Calculated properties

V$_6$NS$_2$ (C2/m, No. 12) was studied in DFT-r2SCAN, where its electronic DOS at the Fermi energy equals 0.71 per eV per atom.